Q: What does BEEF-vdW give for Bi5As4Te (Immm, No. 71)?
A: The volume of the unit cell is 596.4 Å³ and the number of atoms in the cell is 20.

Task: estimate the DFT-PBEsol result for the indium gallium phosphide In3Ga2P5 (C2, No. 5).
Answer: cell volume 462.1 Å³ and number of formula units Z 2

Q: What does DFT-r2SCAN give for NaMn2H3O (I-4m2, No. 119)?
A: The volume of the conventional unit cell is 152.5 Å³ and the number of atoms in the cell is 14.

Task: estimate the PET-OMat-S (machine-learned potential) result for NaCl-type cadmium sulphide.
Answer: volume of the conventional unit cell 166.8 Å³ and number of atoms in the cell 8

Task: estimate the DFT (LDA) result for Pd4TeSe7 (R3, No. 146).
Answer: unit cell volume (hexagonal axes) 698.1 Å³, number of atoms in the cell 36 and volume per atom 19.39 Å³

Q: What does PET-OMat-S (machine-learned potential) give for the cesium rubidium zinc selenide CsRbZnSe (F-43m, No. 216)?
A: The unit cell volume (16 atoms) is 618.9 Å³.

Task: estimate the GFN1-xTB (tight binding) result for the Zn-Ag compound ZnAg7 (Fm-3m, No. 225).
Answer: volume of the conventional unit cell 601.2 Å³ and number of atoms in the cell 32

Task: estimate the DFT-r2SCAN result for the silver lead iodide AgPbI3 (Cmcm, No. 63).
Answer: unit cell volume 737.8 Å³ and number of formula units Z 4

Q: What does PET-OMAD-S (machine-learned potential) give for TaWCN (P-6m2, No. 187)?
A: The volume of the unit cell (8 atoms) is 84.45 Å³.

Task: estimate the DFT-r2SCAN result for the lanthanum scandium oxide La3ScO (Pm-3m, No. 221).
Answer: unit cell volume 134.7 Å³, number of formula units Z 1 and volume per atom 26.94 Å³

Q: What does r2SCAN+rVV10 give for the cesium protactinium telluride CsPaTe3 (P63/mmc, No. 194)?
A: The unit cell volume (10 atoms) is 422.0 Å³.

Q: What does rSCAN give for LuSeCl (F-43m, No. 216)?
A: The conventional cell volume (Z = 4) is 292.7 Å³.

Q: What does DFT-PBEsol give for the cadmium hafnium nitride CdHfN2 (I41/amd, No. 141)?
A: The volume of the unit cell is 200.5 Å³ and the number of atoms in the cell is 16.

Q: What does DFT-r2SCAN give for Nb2Si2SbTe (P4mm, No. 99)?
A: The cell volume V is 112.6 Å³ and the number of atoms in the cell is 6.

Task: estimate the DFT-r2SCAN result for β1-PdZn.
Answer: cell volume 27.90 Å³ and number of atoms in the cell 2

Q: What does AM05 give for the platinum gallium germanide PtGaGe (F-43m, No. 216)?
A: The unit cell volume (Z = 4) is 210.2 Å³ and the volume per atom is 17.51 Å³.

Task: estimate the r2SCAN+rVV10 result for Zr3TiN4 (R-3m).
Answer: conventional cell volume (hexagonal axes, 24 atoms) 272.6 Å³ and volume per atom 11.36 Å³

Task: estimate the r2SCAN+U result for the lithium iron ruthenium oxide Li4Fe3RuO8 (R-3m, No. 166).
Answer: volume of the unit cell (hexagonal axes) 438.2 Å³ and number of atoms in the cell 48

Task: estimate the optB86b-vdW result for Co4SiGe (P4/mmm, No. 123).
Answer: conventional cell volume 75.37 Å³ and number of formula units Z 1

Q: What does DFT-PBEsol give for MoPt3Si2 (P4/mmm)?
A: The conventional cell volume (6 atoms) is 85.68 Å³.

Task: estimate the DFT-r2SCAN result for the iron cobalt antimonide FeCoSb6 (C2/m, No. 12).
Answer: unit cell volume 757.8 Å³, number of atoms in the cell 32 and volume per atom 23.68 Å³

Q: What does DFT-PBEsol give for the ruthenium aluminum phosphide Ru6Al5P (Immm, No. 71)?
A: The unit-cell volume is 309.7 Å³ and the number of formula units Z is 2.

Q: What does DFT-PBE give for the Hg-Bi compound HgBi2 (P6/mmm, No. 191)?
A: The cell volume V is 92.65 Å³, the number of atoms in the cell is 3 and the volume per atom is 30.88 Å³.

Task: estimate the DFT-r2SCAN result for NbB12 (Fm-3m).
Answer: unit cell volume (Z = 4) 395.2 Å³ and volume per atom 7.600 Å³

Task: estimate the DFT-HSE06 result for the potassium iridium selenide KIrSe2 (P-3m1, No. 164).
Answer: volume of the conventional unit cell (Z = 1) 92.52 Å³

Task: estimate the SevenNet-0 (machine-learned potential) result for corundum-type In2O3 (R-3c).
Answer: cell volume (hexagonal axes, Z = 6) 398.6 Å³ and volume per atom 13.29 Å³

Q: What does DFT-r2SCAN give for MgNiGa4 (Cmcm)?
A: The cell volume V (Z = 4) is 385.0 Å³.

Task: estimate the r2SCAN+U result for the lithium manganese indium oxide Li3Mn2In3O8 (P-4m2, No. 115).
Answer: cell volume V 173.1 Å³ and number of formula units Z 1

Q: What does DFT-PBEsol give for Ba3Cu2AgO6 (C2/m)?
A: The conventional cell volume (Z = 2) is 366.0 Å³ and the volume per atom is 15.25 Å³.

Q: What does DFT-PBEsol give for the lithium thallium telluride LiTlTe2 (I-42d, No. 122)?
A: The unit cell volume is 533.5 Å³ and the number of atoms in the cell is 16.

Q: What does DFT-PBE give for the tantalum niobium carbide TaNbC2 (C2/m, No. 12)?
A: The volume of the unit cell is 269.2 Å³ and the number of atoms in the cell is 24.

Task: estimate the MS0 result for the Y-Cu-Ga-Al compound Y3CuGa2Al3 (P-62m, No. 189).
Answer: volume of the conventional unit cell 178.0 Å³, number of atoms in the cell 9 and volume per atom 19.77 Å³